First-principles data

r2SCAN gives orthorhombic Sc6Ru5Sn [Immm] a bulk modulus of 139 GPa.

HSE06 + SOC gives Ti3Ni4Sb4 [I-42m] a σa/τ (undoped, 600 K) of 0.0041 ×10¹⁸ per Ω m s, a σa/τ (undoped, 900 K) of 0.10 ×10¹⁸ per Ω m s, an undoped electrical conductivity over relaxation time along the c axis at 600 K of 0.0043 ×10¹⁸ per Ω m s and an undoped electrical conductivity over relaxation time along the c axis at 900 K of 0.12 ×10¹⁸ per Ω m s.